Q: What does r²SCAN give for the lithium copper zinc oxide Li4CuZnO4 in Pmm2?
A: The volume of the conventional unit cell is 189.4 Å³ and the number of atoms in the cell is 20.

Q: What does r2SCAN+rVV10 give for Li2MgSnSe2Te2 in C2?
A: The conventional cell volume (Z = 2) is 454.8 Å³.

Q: What does MACE-MPA-0 (machine-learned potential) give for the calcium copper gallium germanide CaCuGa2Ge in I4mm?
A: The cell volume V is 189.7 Å³ and the number of atoms in the cell is 10.

Task: estimate the GGA-PBEsol result for CdHg4S2Se3 in Imm2.
Answer: unit cell volume 545.3 Å³ and number of formula units Z 2

Q: What does GGA-PBEsol give for RbAsS2 in Cc?
A: The unit cell volume is 502.1 Å³, the number of atoms in the cell is 16 and the volume per atom is 31.38 Å³.

Q: What does HISS give for Hf2FeCoAl8 in I4/mmm?
A: The unit cell volume is 367.1 Å³, the number of formula units Z is 2 and the volume per atom is 15.30 Å³.

Q: What does PET-OMAD-S (machine-learned potential) give for Hg2Zn3S4Se in Imm2?
A: The unit cell volume is 441.5 Å³, the number of formula units Z is 2 and the volume per atom is 22.07 Å³.

Q: What does r2SCAN+rVV10 give for TlScAlF7 in Pm?
A: The conventional cell volume (20 atoms) is 274.4 Å³.

Q: What does r2SCANh give for the strontium lutetium oxide Sr4Lu6O13 in P21/m?
A: The unit cell volume (Z = 2) is 654.6 Å³.

Q: What does GGA-PBEsol give for L12 Fe3Ga in Pm-3m?
A: The unit cell volume is 46.58 Å³ and the number of atoms in the cell is 4.

Q: What does GGA-PBEsol give for the Hf-Pd-Ni-Al compound HfPdNiAl in F-43m?
A: The volume of the conventional unit cell (16 atoms) is 238.9 Å³ and the volume per atom is 14.93 Å³.

Task: estimate the AM05 result for RuCrCN in P63mc.
Answer: volume of the conventional unit cell 70.88 Å³ and number of atoms in the cell 8